First-principles data

Al on Zr's site in BaZr4(PO4)6 (R-3) (site 6c at 0 0 0.15) was studied in r²SCAN with HSE06 band edges (remark: further charges may be stable), where its number of unpaired electrons in the 0 charge state equals 1 and its number of unpaired electrons in the -1 charge state equals 0.00.
Within r²SCAN with HSE06 band edges, the N_O defect in strontium selenite (SrSeO₃) (P2₁/m) (on the 2e position, fractional coordinates 0.83, 0.25, 0.89) is found to have a number of unpaired electrons in the +1 charge state of 0.00, a number of unpaired electrons in the 0 charge state of 1 and a number of unpaired electrons in the -1 charge state of 0.00.
Within r²SCAN with HSE06 band edges, B vacancy in Mg3(BO3)2 (Pnnm) (remark: further charges may be stable) is found to have a number of unpaired electrons in the +2 charge state of 1, a number of unpaired electrons in the +1 charge state of 0.00, a number of unpaired electrons in the -1 charge state of 2, a number of unpaired electrons in the -2 charge state of 1 and a number of unpaired electrons in the -3 charge state of 0.00.
The Al_Zn defect in BaZn₂Si₂O₇ (Cmcm) was studied in r²SCAN with HSE06 band edges (remark: further charges may be stable), where its number of unpaired electrons in the +1 charge state equals 0.00 and its number of unpaired electrons in the 0 charge state equals 1.
Ta vacancy in Sr2YTaO6 (P21/c) was studied in r²SCAN with HSE06 band edges, where its number of unpaired electrons in the +2 charge state equals 1, its number of unpaired electrons in the -1 charge state equals 0.00, its number of unpaired electrons in the -4 charge state equals 1 and its number of unpaired electrons in the -5 charge state equals 0.00.
N on O's site in Li3NbO4 (P2/c) (site 4g at 0.27 0.39 0.5) was studied in r²SCAN with HSE06 band edges (remark: further charges may be stable), where its number of unpaired electrons in the +3 charge state equals 0.00, its number of unpaired electrons in the +2 charge state equals 1, its number of unpaired electrons in the 0 charge state equals 1 and its number of unpaired electrons in the -1 charge state equals 0.00.
Within r²SCAN+rVV10 with HSE06 band edges, Cd vacancy in Cd3SeS2 (Fdd2) (site 16b at 0.01 0.08 0.5) (remark: further charges may be stable) is found to have a number of unpaired electrons in the +2 charge state of 0.00, a number of unpaired electrons in the 0 charge state of 0.00, a number of unpaired electrons in the -1 charge state of 1 and a number of unpaired electrons in the -2 charge state of 0.00.
The Va_Sr defect in BaSr₂O₃ (P3̄m1) was studied in r²SCAN with HSE06 band edges (remark: further charges may be stable), where its number of unpaired electrons in the 0 charge state equals 0.00, its number of unpaired electrons in the -1 charge state equals 1 and its number of unpaired electrons in the -2 charge state equals 0.00.
Within r²SCAN with HSE06 band edges, the Ni_In defect in In(SeO₃)(OH) (P1̄) (Wyckoff 2i, at 0.11 0.02 0.19 in direct coordinates) (remark: further charges may be stable) is found to have a number of unpaired electrons in the +1 charge state of 0.00, a number of unpaired electrons in the 0 charge state of 1 and a number of unpaired electrons in the -1 charge state of 2.
Li on Mg's site in MgSiP2 (Pna21) was studied in r²SCAN with HSE06 band edges (remark: further charges may be stable), where its number of unpaired electrons in the 0 charge state equals 1 and its number of unpaired electrons in the -1 charge state equals 0.00.
B on Hf's site in HfO2 (Pca21) was studied in r²SCAN with HSE06 band edges, where its number of unpaired electrons in the +3 charge state equals 0.00, its number of unpaired electrons in the +2 charge state equals 1, its number of unpaired electrons in the +1 charge state equals 0.00, its number of unpaired electrons in the 0 charge state equals 1 and its number of unpaired electrons in the -1 charge state equals 0.00.
The Gaᵢ defect in chalcopyrite InGaP₂ was studied in r²SCAN with HSE06 band edges (remark: further charges may be stable), where its number of unpaired electrons in the +3 charge state equals 0.00, its number of unpaired electrons in the +2 charge state equals 1 and its number of unpaired electrons in the +1 charge state equals 0.00.